Computed values

We ran r²SCAN on Mg2Ni3In3 (P63/mcm) and found that its reflectance at 450 nm is 60 %, its reflectance at 550 nm is 54 %, its reflectance at 633 nm is 64 % and its reflectance at 650 nm is 65 %.
We ran r²SCAN on shandite Tl2Rh3S2 and found that its S 3p electron count per atom (filled states) is 4.3 and its band center ε_3p − E_F of occupied S states is -3.90 eV.
When cubic InRhNiY (F-43m) is calculated with r²SCAN, the reflection dip wavelength λ_dip is 540 nm and the reflectance at the dip is 46 %.
When a F dopant on an O site (F_O) in rhombohedral Nb3TaLi4O12 (R3) (site 9b, x/a = 0.01, y/b = 0.38, z/c = 0.47) is calculated with HSE (remark: further charges may be stable), the emission linewidth at 300 K for hole capture by the 0 charge state is 0.71 eV.
When Mg on Ga's site in Bi25GaO39 (P1) is calculated with DD-RSH-CAM (remark: further charges may be stable), the (-/2+) charge transition level above the VBM is 1.34 eV and the (-/2+) charge transition level below the CBM is 2.71 eV.
When tetragonal CrBaS2 (P4/nmm) (under biaxial strain of +3% in the (001) plane, other dimensions fixed) is calculated with WC, the net spin moment is 1.00 Bohr magnetons per atom.
When monoclinic ZnCa5O6 (C2/m) is calculated with r²SCAN, the vibrational free energy at 50 K is 53 meV per atom, the vibrational free energy at 100 K is 51 meV per atom, the vibrational free energy at 200 K is 41 meV per atom, the vibrational free energy at 298 K is 22 meV per atom, the vibrational free energy at 600 K is -75 meV per atom and the vibrational free energy at 1000 K is -260 meV per atom.
We ran AM05 on orthorhombic ScSrS2 (Imma) (P-1-ordered) and found that its DOS near E_F (about ±0.4 eV) is 0.446 states/eV per atom.
We ran r²SCAN on Ca5PdO6 (C2/m) and found that its n-type DOS effective mass is 33 mₑ, its conduction-band effective DOS at 300 K is 4.8e+21 per cm³, its energy distance to the next-lowest conduction band with the same spin orientation is 0.00 eV, its valence-band density-of-states effective mass is 30 mₑ, its N_V (300 K) is 4e+21 per cm³ and its energy separation to the next valence band of the same spin is 0.00 eV.
We ran r2SCAN+rVV10 on Y2Mn2CoCuGe4 (C222) and found that its DOS near E_F (about ±0.2 eV) is 0.373 states/eV per atom and its largest local magnetic moment (spin contribution) is 3.534 μ_B.
We ran r²SCAN on tetragonal Ir4MnLa2Ge3 (P-4m2) and found that its Mn quadrupolar coupling magnitude is 15.1 MHz and its highest pure quadrupole resonance frequency of manganese is 4.53 MHz.
We ran r2SCAN+rVV10 on rhombohedral ZnHg4Te5 (R3m) and found that its mean atomic volume is 33.4 Å³ per atom.
When monoclinic Sr6Te5Se (C2/m) (at a temperature of 600 K) is calculated with r2SCAN+rVV10, the lattice thermal conductivity along the a axis is 3.0 W/mK, the lattice thermal conductivity along the b axis is 2.8 W/mK and the κ_L along c is 3.0 W/mK.
We ran r²SCAN on orthorhombic Sn11Y5 (Immm) and found that its imaginary dielectric function ε_2 (interband only) at 3 eV is 15 and its imaginary dielectric function ε_2 (interband only) at 5 eV is 6.9.
We ran HSE06+SOC on conduction electrons in orthorhombic AgCa2Si3 (Fmmm) and found that its Seebeck coefficient (1e+18 cm⁻³ doping, 300 K) is -3 μV/K, its Seebeck coefficient (1e+19 cm⁻³ doping, 300 K) is -3 μV/K, its Seebeck coefficient (1e+20 cm⁻³ doping, 300 K) is -3 μV/K and its Seebeck coefficient (1e+21 cm⁻³ doping, 300 K) is -3 μV/K.
When ScCu2Sn3 (P6/mmm) is calculated with PET-OMat-S (machine-learned potential), the mean atomic volume is 22.1 Å³ per atom.
When monoclinic AcBaF5 (C2/c) is calculated with r²SCAN, the minimum Ac–F interatomic distance is 2.48 Å and the minimum Ba–F interatomic distance is 2.70 Å.
When monoclinic FeCoZnCuS4 (P21) is calculated with r2SCAN+rVV10, the maximum on-site magnetic moment is 3.10 μ_B, the saturation magnetic polarisation J_s is 0.00 T and the spin polarization ratio at the Fermi energy (absolute value) is 0.00 %.
We ran r2SCAN+U on monoclinic TiMnBi2O6 (Pm) and found that its largest magnetic moment from the spin density integrated over an atomic sphere is 4.00 μ_B.
When cubic GaPtRuMg (F-43m) is calculated with r²SCAN, the minimum Mg–Ru interatomic distance is 2.64 Å, the minimum Pt–Ga interatomic distance is 2.64 Å and the minimum Ru–Ga interatomic distance is 2.64 Å.
When tetragonal Au5Ti3 (P4/mmm) (+1.5% shear deformation between [001] and [100]) is calculated with GGA-PBEsol (remark: doubtful: the cells may be in different spin or electronic states, so their differences needn't come from the stated change), the DOS near E_F (about ±0.2 eV) is 0.838 states/eV per atom, the degree of spin polarisation around E_F is -8.70 %, the largest local magnetic moment (spin contribution) is 0.276 μ_B and the energy relative to the unstrained structure is -0.026 meV per atom.
When C6Al2Cl10N2S4 (P-1) (at 0.5 GPa) is calculated with r2SCAN+D3(BJ), the calculated minimum direct band gap is 0.917 eV.
We ran r²SCAN on the (1 1 1) facet of orthorhombic Tl5Sm3 (Cmcm) (Sm-terminated, with Sm and 2 Tl beneath) and found that its average surface stress (f_xx + f_yy)/2 (positive in tension) is 1.4 N/m.
When orthorhombic NaFePO4F (Pbcn) is calculated with r2SCAN+U shifted to the HSE06 gap, the refractive index in the long-wavelength limit is 1.66, the ion-clamped dielectric constant is 2.77, the optical constant n at 589 nm is 1.70, the zero-frequency electronic birefringence Δn(0) is 0.011, the birefringence at 589 nm is 0.013 and the constringence is 21.
We ran r²SCAN on tetragonal AlAg2CaS4 (I-42m) and found that its bare Drude plasma energy is 2.46 eV, its smallest eigenvalue of the unscreened plasma frequency tensor is 1.33 eV, its energy of the lowest-lying plasmon is 17.10 eV, its threshold photon energy ħω_ib for interband absorption is 0.39 eV, its opaque-surface solar absorptance α_sol is 78 % and its visible transmittance T_vis at a film thickness of 10 nm is 80 %.
We ran r²SCAN on monoclinic Li6Ge2O7 (P21/c) and found that its splitting of the top two valence bands is 0.00 eV.
When Mg2TeSO8 (P-4m2) is calculated with MS1, the mean atomic volume is 22.9 Å³ per atom.
When RbEuO2 (R-3m) is calculated with r2SCAN shifted to the HSE06 gap, the refractive index in the long-wavelength limit is 1.83, the ion-clamped dielectric constant is 3.37, the optical constant n at 589 nm is 1.87, the zero-frequency electronic birefringence Δn(0) is 0.116, the birefringence at 589 nm is 0.139 and the constringence is 26.
We ran HSE on hexagonal germanium monoselenide (P63mc) and found that its ΔH_f is -0.17 eV per atom. When GeSe (Pnma) is measured, the formation enthalpy is -50.3 kJ/mol (298.15 K).
When interstitial H next to interstitial H in wurtzite GaN (P63mc) is calculated with r²SCAN, the (0/2+) charge transition level above the VBM is 1.19 eV.
When K2VBr2Cl4 (I4/m) is calculated with r2SCAN+U+rVV10, the avg. Bader charge (K) is 0.87 e, the avg. Bader charge (V) is 1.89 e, the avg. Bader charge (Br) is -0.60 e and the avg. Bader charge (Cl) is -0.61 e.
We ran r2SCAN+rVV10 on triclinic HgC3NH4Br2 (P-1) and found that its minimum H–C interatomic distance is 1.09 Å, its minimum N–C interatomic distance is 1.33 Å and its minimum Hg–Br interatomic distance is 2.51 Å.